Simulation summary

HSE06 + SOC run on Sr2Ca2Bi2Se (space group I4/mmm, No. 139) finished: intrinsic carrier concentration n_i at room temperature = 1e+14 per cm³, intrinsic carrier concentration n_i at T = 600 K = 4.4e+16 per cm³, intrinsic carrier concentration n_i at T = 900 K = 5.6e+17 per cm³
r²SCAN run on Rh5Pd (space group P4/mmm, No. 123) finished: elastic constant C11 = 462 GPa, elastic constant C12 = 135 GPa, elastic constant C13 = 197 GPa, elastic constant C33 = 382 GPa, elastic constant C44 = 158 GPa, elastic constant C66 = 106 GPa